Computed values

Q: What does r2SCAN give for monoclinic C3La2MoW [Cm, no. 8]?
A: The plasma frequency ω_p is 2.90 eV, the root mean square (RMS) electron velocity on the Fermi surface is 4.21 ×10⁵ m/s, the ρ·λ is 25.7 ×10⁻¹⁶ Ω m², the ħω_p,min is 2.34 eV, the plasma frequency along the direction where it is highest is 3.39 eV and the product of resistivity and electron mean free path along the most favourable axis is 20.6 ×10⁻¹⁶ Ω m².

Q: What does r2SCAN+U give for trigonal CrO9Sr3Ta2 [P-3m1, no. 164]?
A: The plasma frequency ω_p is 2.70 eV, the root mean square (RMS) electron velocity on the Fermi surface is 5.40 ×10⁵ m/s, the ρ·λ is 37.2 ×10⁻¹⁶ Ω m², the ħω_p,min is 2.54 eV, the plasma frequency along the direction where it is highest is 2.78 eV and the product of resistivity and electron mean free path along the most favourable axis is 35.9 ×10⁻¹⁶ Ω m².

Task: estimate the r2SCAN result for tetragonal Ga2LaRhRu [I-4m2, no. 119].
Answer: plasma frequency ω_p 2.50 eV, root mean square (RMS) electron velocity on the Fermi surface 3.50 ×10⁵ m/s, ρ·λ 30.9 ×10⁻¹⁶ Ω m², ħω_p,min 2.36 eV, plasma frequency along the direction where it is highest 2.75 eV and product of resistivity and electron mean free path along the most favourable axis 24.2 ×10⁻¹⁶ Ω m²

Q: What does r2SCAN give for orthorhombic Cu3Zn2 [Fdd2, no. 43]?
A: The plasma frequency ω_p is 7.08 eV, the root mean square (RMS) electron velocity on the Fermi surface is 10.2 ×10⁵ m/s, the ρ·λ is 10.5 ×10⁻¹⁶ Ω m², the ħω_p,min is 6.54 eV, the plasma frequency along the direction where it is highest is 7.37 eV and the product of resistivity and electron mean free path along the most favourable axis is 9.82 ×10⁻¹⁶ Ω m².

Task: estimate the r2SCAN result for tetragonal AuRhSr4 [P4/mmm, no. 123].
Answer: plasma frequency ω_p 1.76 eV, root mean square (RMS) electron velocity on the Fermi surface 4.46 ×10⁵ m/s, ρ·λ 72.7 ×10⁻¹⁶ Ω m², ħω_p,min 1.63 eV, plasma frequency along the direction where it is highest 1.82 eV and product of resistivity and electron mean free path along the most favourable axis 68.1 ×10⁻¹⁶ Ω m²

Task: estimate the r2SCAN+rVV10 result for orthorhombic Sb2Te3 [Fdd2, no. 43].
Answer: plasma frequency ω_p 0.40 eV, root mean square (RMS) electron velocity on the Fermi surface 3.08 ×10⁵ m/s, ħω_p,min 0.14 eV, plasma frequency along the direction where it is highest 0.53 eV and product of resistivity and electron mean free path along the most favourable axis 637 ×10⁻¹⁶ Ω m²

Q: What does r2SCAN give for Ca13Pt2 [P-1]?
A: The plasma frequency ω_p is 2.36 eV, the root mean square (RMS) electron velocity on the Fermi surface is 3.05 ×10⁵ m/s, the ρ·λ is 29.5 ×10⁻¹⁶ Ω m², the ħω_p,min is 2.25 eV, the plasma frequency along the direction where it is highest is 2.44 eV and the product of resistivity and electron mean free path along the most favourable axis is 26.8 ×10⁻¹⁶ Ω m².

Task: estimate the r2SCAN result for Ni3Te4 [Fd-3m].
Answer: plasma frequency ω_p 3.69 eV, root mean square (RMS) electron velocity on the Fermi surface 4.34 ×10⁵ m/s, ρ·λ 17.9 ×10⁻¹⁶ Ω m² and current spin polarisation P 12 %